With DFT (r2SCAN), we obtain for Sc2GeAs (space group R-3m) an interband contribution to ε2 at 0.5 eV of 21, an interband contribution to ε2 at 0.75 eV of 22, an interband contribution to ε2 at 1 eV of 16, an interband contribution to ε2 at 1.25 eV of 16, an interband contribution to ε2 at 1.5 eV of 22 and an interband contribution to ε2 at 2 eV of 10.
Calculations on Ba2Nd2Co4O11 (space group #47) with DFT (r2SCAN) yield a closest Co–O contact distance of 1.84 Å, a closest Nd–O contact distance of 2.53 Å and a closest Ba–O contact distance of 2.77 Å.